Fe3 Rh1 (#123), transition: Curie by PBE force theorem => force-theorem Weiss temperature 1793 K, spin-wave bandwidth (magnetic force theorem) 607 meV, spin-wave stiffness D from the magnetic force theorem 378 meV Å²
Fe6 H2 In1 Zn1 (#225), transition: Curie by PBE force theorem => force-theorem Weiss temperature 1368 K, spin-wave bandwidth (magnetic force theorem) 478 meV, spin-wave stiffness D from the magnetic force theorem 459 meV Å²
CsCr5Se8 (C2/m), transition: Curie by PBE force theorem => force-theorem Weiss temperature 310 K, spin-wave bandwidth (magnetic force theorem) 102 meV, spin-wave stiffness D from the magnetic force theorem 167 meV Å²
Ca1 Cr3 Cs4 I12 (#204), transition: Curie by PBE force theorem => force-theorem Weiss temperature 405 K, spin-wave bandwidth (magnetic force theorem) 103 meV, spin-wave stiffness D from the magnetic force theorem 305 meV Å²
Fe1 Si1 Ta1 (#62), transition: Néel by PBE force theorem => force-theorem Weiss temperature 102 K, spin-wave bandwidth (magnetic force theorem) 180 meV, spin-wave velocity c from force-theorem calculations 33.2 km/s
Ge1 Mn2 (#194), transition: Néel by PBE force theorem => force-theorem Weiss temperature -202 K
Ca1 Ge2 Mn2 (#139), transition: Néel by PBE force theorem => force-theorem Weiss temperature 806 K